Calculated properties

Compound  Space group  Theory  Result
VCoSi  Pnma  r2SCAN  cell volume V (Z = 4) 141.2 Å³
Sr2CaAu3Si6  C2/m  r2SCAN  conventional cell volume (Z = 2) 510.5 Å³
L10 CoPt  P4/mmm  PBEsol  cell volume (Z = 1) 25.83 Å³
HfGeTe4  Cmc21  rev-vdW-DF2  unit cell volume (24 atoms) 722.9 Å³